Computed values

Crystal, Space group, Functional, Result
rhombohedral V9Mn8Fe2, R-3m, r2SCAN, cell volume (hexagonal axes) 741.6 Å³; number of formula units Z 3
monoclinic TaVO5, P21/m, r2SCAN, cell volume (14 atoms) 180.7 Å³; volume per atom 12.91 Å³
cubic Sc2TcAu, Fm-3m, r2SCAN, cell volume 283.4 Å³; number of atoms in the cell 16
orthorhombic BeZnTe2, Pmn21, MS0, cell volume 201.3 Å³; number of formula units Z 2
tetragonal La4Rh, I41/amd, r2SCAN, cell volume 699.0 Å³; number of atoms in the cell 20; volume per atom 34.95 Å³
monoclinic ordered MgS0.25Se0.75, Cm, HSE06, cell volume 406.5 Å³; number of atoms in the cell 16
rhombohedral BaCaBiPO6, R3, r2SCAN, "cell volume (hexagonal axes, 30 atoms) 389.3 Å³; volume per atom 12.98 Å³"
rhombohedral AgAlS2, R-3m, WC, cell volume (hexagonal axes) 233.7 Å³; number of formula units Z 3
Al2TeS, R3m, OFR2, cell volume (hexagonal axes) 263.1 Å³; number of formula units Z 3
YTi2Ga4, I4/mmm, AM05, cell volume (Z = 2) 239.8 Å³; volume per atom 17.13 Å³
triclinic K3(SH)2(SeH), P-1, r2SCAN, cell volume (Z = 2) 432.9 Å³
rhombohedral Sr2BiTaO6, R-3, LDA, cell volume (hexagonal axes) 431.0 Å³; number of atoms in the cell 30
VS2, P42/mnm, LDA, cell volume 98.04 Å³; number of atoms in the cell 6
trigonal NbAsI, P3m1, LDA, cell volume (3 atoms) 68.88 Å³
Sr2Pt3Ge, R-3m, r2SCAN, "cell volume (hexagonal axes, 18 atoms) 359.5 Å³; volume per atom 19.97 Å³"
tetragonal SrZrO3, I4/mcm, MACE-MPA-0 (machine-learned potential), cell volume (20 atoms) 288.4 Å³
trigonal Ca2YH2F5, P3m1, r2SCAN, cell volume 119.9 Å³; number of formula units Z 1
orthorhombic Sc2SnS4, Pnma, r2SCAN, cell volume (28 atoms) 604.0 Å³; volume per atom 21.57 Å³
B1 ScS, -, r2SCAN, cell volume 141.3 Å³; number of formula units Z 4
tetragonal Lu2MoO6, I-42m, r2SCAN+rVV10, cell volume 240.1 Å³; number of formula units Z 2
rhombohedral PtSe2, R-3m, vdW-DF2, "cell volume (hexagonal axes, Z = 3) 232.4 Å³; volume per atom 25.82 Å³"
trigonal Cs2RbCl3, P-3m1, PBEsol, cell volume 233.8 Å³; number of atoms in the cell 6; volume per atom 38.97 Å³
chalcopyrite AgFeSe2, -, AM05, cell volume 365.0 Å³; number of atoms in the cell 16
tetragonal ZrTiPd2Cu2Al2, P-4m2, r2SCAN, cell volume 120.2 Å³; number of formula units Z 1